Simulation summary

DFT-PBEsol predicts that famatinite-type Cu3SbSe4 has a unit cell volume (16 atoms) of 356.0 Å³ and a volume per atom of 22.25 Å³.
DFT (r2SCAN) gives Mg32TiRh31Si32 (Cm) a unit cell volume of 2955 Å³ and a number of atoms in the cell of 192.
rMS-RPBEl predicts that hexagonal K2In (#191) has a volume of the conventional unit cell of 134.1 Å³ and a number of formula units Z of 1.
PET-OMAD-S (machine-learned potential) gives tetragonal Sr2MgAg4Ga3 (#115) a unit cell volume (10 atoms) of 217.5 Å³.
PET-OMAD-S (machine-learned potential) gives cubic LaIr2 (#227) a cell volume V of 449.3 Å³, a number of formula units Z of 8 and a volume per atom of 18.72 Å³.
DFT (r2SCAN) predicts that tetragonal silver sulfide (Ag2S) (#129) has a unit cell volume (6 atoms) of 135.5 Å³.
hybrid DFT (HSE06) gives orthorhombic nickel ditelluride (NiTe2) (#58) a volume of the unit cell (6 atoms) of 134.8 Å³.
PBEsol+U predicts that cubic MgPt4Ag (#216) has a unit cell volume of 403.5 Å³, a number of formula units Z of 4 and a volume per atom of 16.81 Å³.